Computed values

formula	space group	case	functional	result
hexagonal Zr-Pt-Ga compound ZrPtGa	P-62c	-	r2SCAN	mean Bader basin volume V_Bader of Zr 13.5 Å^3; mean Bader basin volume V_Bader of Pt 23.9 Å^3; mean Bader basin volume V_Bader of Ga 15.2 Å^3
rhombohedral LiBiTe2 (lithium bismuth telluride)	R-3m	-	r2SCAN+rVV10	crystal density 6.68 g/cm^3; E_coh 2.90 eV/atom
tetragonal LaPtSiN	P4/nmm	-	r2SCAN	intensity reflection coefficient at 450 nm 29 %; intensity reflection coefficient at 550 nm 31 %; intensity reflection coefficient at 633 nm 31 %; intensity reflection coefficient at 650 nm 30 %
orthorhombic BaCu2Ge2O7	Pnma	(100)-oriented surface, top layer O, then BaGe2, 2 O and 4 O	r2SCAN	theoretical E_g,surf 1.56 eV
trigonal K6Po2O	P-3m1	-	r2SCAN+rVV10 shifted to the HSE06 gap	theoretical optical absorption onset relative to E_g 0.04 eV; threshold energy for direct absorption of 10 per micrometer 3.06 eV; direct-transition absorption coefficient α(589 nm) 0.35 per μm; ideal solar cell efficiency for a 0.5 μm thick absorber with direct absorption only 18.7 %
rhombohedral Li2AgGe (lithium silver germanide)	R-3m	(0001)-oriented surface, top layer Li, then Ag	r2SCAN	γ_surf 0.53 J/m2
orthorhombic Al5Sb3Se3	Pmm2	-	PET-MAD-S 1.6 (machine-learned potential)	incompressibility 36 GPa
orthorhombic GaSnO(BO3)	Pnma	temperature: 300 K	r2SCAN	median mean free path Λ of thermal energy carriers 56 nm; v_median of heat-carrying phonons 3.0 km s⁻¹; median lifetime of heat-carrying phonons 19 ps
orthorhombic SrPtO3 (strontium platinum oxide)	Cmcm	temperature: 300 K	r2SCAN	median speed of heat-carrying phonons along the highest-κ direction 2.6 km s⁻¹; κ-weighted median phonon lifetime for transport along the most conductive direction 16 ps
tetragonal K4SiS4	P42/nmc	-	HSE06	theoretical VBM–CBM gap 4.05 eV
Li2U3O7(PO4)2	I41/amd	-	r2SCAN	square root of the c-axis mean-square displacement (MSD) of O at 298 K 0.111 angstrom; rms vibrational amplitude of oxygen in a direction perpendicular to c at 298 K 0.131 angstrom
monoclinic Ti3O5 (trititanium pentoxide)	C2/m	(001)-oriented surface, top layer O, then Ti	r2SCAN+U	m_loc of the uppermost Ti sites 0.61 Bohr magnetons